Calculated properties

When Fr2Na3I5 [C2/m] is calculated with PET-MAD-S 1.6 (machine-learned potential), the unit cell volume is 893.4 Å³, the number of formula units Z is 2 and the volume per atom is 44.67 Å³. When HfTa2O4 [I4_1/amd, #141] is calculated with PET-OMat-S (machine-learned potential) (remark: doubtful: this method may have relaxed the cell to another structure than the given one), the unit cell volume (28 atoms) is 320.7 Å³. When Ba2InGe2 [C2/m, #12] is calculated with r2SCAN, the unit cell volume (20 atoms) is 645.4 Å³. We ran PBEsol on HfSiC2 [P6_3mc, #186] and found that its unit cell volume is 103.5 Å³, its number of formula units Z is 2 and its volume per atom is 12.94 Å³. When cobalt diphosphide [Pa-3, #205] is calculated with r2SCAN, the unit cell volume (12 atoms) is 158.8 Å³ and the volume per atom is 13.23 Å³. When RbBiTe2 [P6_3/mmc, #194] is calculated with r2SCAN, the unit cell volume is 313.6 Å³, the number of atoms in the cell is 8 and the volume per atom is 39.20 Å³. We ran PET-MAD-S 1.6+D3(BJ) (machine-learned potential) on MgZnCl4 [C2/m] and found that its unit cell volume is 258.5 Å³ and its number of formula units Z is 2. When Ga2SbSe [I4_1/amd, #141] is calculated with r2SCAN+rVV10, the unit cell volume is 347.8 Å³, the number of formula units Z is 4 and the volume per atom is 21.74 Å³. When Mn3Co3Bi2 [P-6m2, #187] is calculated with r2SCAN, the unit cell volume is 137.9 Å³ and the number of formula units Z is 1. We ran SevenNet-l3i5 (machine-learned potential) on Ti2NbTe4 [C2/m, #12] and found that its unit cell volume is 344.5 Å³ and its number of formula units Z is 2. We ran PET-MAD-S 1.6 (machine-learned potential) on delta3-molybdenum mononitride and found that its unit cell volume (Z = 8) is 161.0 Å³ and its volume per atom is 10.06 Å³. When ZrTi2O6 [Pnma, #62] is calculated with HSE06, the unit cell volume is 376.9 Å³, the number of formula units Z is 4 and the volume per atom is 10.47 Å³. When TiZn [Cmmm] is calculated with optB88-vdW, the unit cell volume is 61.63 Å³, the number of formula units Z is 2 and the volume per atom is 15.41 Å³. When Zn4Se2STe [Pmm2] is calculated with PBE, the unit cell volume is 192.4 Å³ and the number of formula units Z is 1. When In3AlN4 [Cm] is calculated with PET-OMat-S (machine-learned potential), the unit cell volume (16 atoms) is 244.0 Å³. When ordered Cs2AuSb0.5P0.5 [Amm2, #38] is calculated with r2SCAN, the unit cell volume (16 atoms) is 623.2 Å³ and the volume per atom is 38.95 Å³.